Computed values

| Formula | Symmetry | Functional | Room-temperature resistivity [uOhm cm] |
|---|---|---|---|
| hexagonal HoAuIn | P6̄2m, no. 189 | r2SCAN meta-GGA | 39.0 |
| tetragonal V₂MoAu | P4/nmm, no. 129 | GGA-PBEsol | 24.7 |
| monoclinic Th₅Pd₂ | C2/c, no. 15 | r2SCAN meta-GGA | 156.9 |
| Hf2Zr2CN3 | Pmmm | r2SCAN meta-GGA | 15.5 |